Calculated properties

| formula | symmetry | theory | remark | result |
|---|---|---|---|---|
| Ge2ZnS2Te | P3m1 | DFT-r2SCAN | doubtful: it relaxed to a cell whose proportions differ from the given one's by over 8% | unit-cell volume (Z = 1) 155.5 Å³ |
| TiHg | P4/mmm | DFT-r2SCAN | - | cell volume (Z = 1) 37.20 Å³ |
| V6O11F | P1 | r2SCAN+U | - | unit-cell volume (18 atoms) 181.3 Å³; volume per atom 10.07 Å³ |
| TcTe7S4O27Cl | P1 | r2SCAN+rVV10 | - | cell volume V (40 atoms) 601.2 Å³; volume per atom 15.03 Å³ |
| 21R-SiC | R3m | Tersoff (force field) | - | unit cell volume (hexagonal axes, Z = 21) 411.5 Å³; volume per atom 9.798 Å³ |
| Mo2O5F2 | P1 | r2SCAN+U+rVV10 | - | volume of the conventional unit cell (36 atoms) 503.6 Å³ |
| KLi2Zr3Rh2Pt2Bi3Te2 | P-4m2 | r2SCAN+rVV10 | - | volume of the conventional unit cell (15 atoms) 347.7 Å³ |
| CsK2Rb2F5 | C2/m | r2SCAN+D3(BJ)-ATM | - | cell volume 430.8 Å³; number of formula units Z 2; volume per atom 21.54 Å³ |
| La3TbAu2As4 | R-3m | DFT-r2SCAN | - | volume of the unit cell (hexagonal axes, 30 atoms) 757.8 Å³ |
| LiMgVF6 | P42nm | r2SCAN+U | - | conventional cell volume 194.0 Å³; number of atoms in the cell 18 |
| TaO(PO4) | Pnma | DFT-r2SCAN | - | unit cell volume 407.4 Å³; number of atoms in the cell 28 |
| Sr2CuTaO6 | R-3 | DFT-PBE | - | cell volume (hexagonal axes, Z = 3) 377.7 Å³ |